Within self-consistent phonons (a learned potential corrected by r2SCAN, on DFT's structure as the potential relaxed it when warm), Ba10Sb4O3 (I4/mmm) (temperature: 300) is found to have a lowest static phonon frequency in the supercell at 300 K (SCPH, r2SCAN-corrected potential) of 14 cm-1, a static frequency of the softest cell-doubling mode at 300 K (SCPH, r2SCAN-corrected potential) of 14 cm-1, a lowest static optical phonon frequency at Γ (SCPH, r²SCAN-corrected potential, 300 K) of 26 cm-1, a SCPH anharmonicity parameter σ at T = 300 K with quantum nuclear motion, using an interatomic potential corrected to the r2SCAN level of 0.29, a SCPH lattice vibrational free energy at 300 K (r2SCAN-corrected machine-learned force field) of -66.3 meV/atom and a vibrational entropy at 300 K by SCPH in a potential corrected to r2SCAN of 792 J/(mol K). Within self-consistent phonons (a learned potential corrected by r2SCAN+rVV10, on DFT's structure as the potential relaxed it when warm), TaOBr3 (P21/m) (temperature: 300) is found to have a lowest static phonon frequency in the supercell at 300 K (SCPH, r2SCAN-corrected potential) of 13 cm-1, a static frequency of the softest cell-doubling mode at 300 K (SCPH, r2SCAN-corrected potential) of 13 cm-1, a lowest static optical phonon frequency at Γ (SCPH, r²SCAN-corrected potential, 300 K) of 24 cm-1, a SCPH anharmonicity parameter σ at T = 300 K with quantum nuclear motion, using an interatomic potential corrected to the r2SCAN level of 0.26, a SCPH lattice vibrational free energy at 300 K (r2SCAN-corrected machine-learned force field) of -36.0 meV/atom and a vibrational entropy at 300 K by SCPH in a potential corrected to r2SCAN of 196.5 J/(mol K).